Crystal	Space group	Theory	Result
YAc(CN2)3	R3, #146	r²SCAN	volume of the conventional unit cell (hexagonal axes) 591.4 Å³; number of formula units Z 3
CsCl-type cobalt monosilicide	Pm-3m, #221	GGA-PBE	volume of the conventional unit cell (2 atoms) 21.53 Å³
Sn3Ge12Pb	P3m1, #156	r²SCAN	volume of the conventional unit cell 418.3 Å³; number of formula units Z 1; volume per atom 26.14 Å³
YRhAl4	Cmcm, #63	GGA-PBE	volume of the conventional unit cell (24 atoms) 438.0 Å³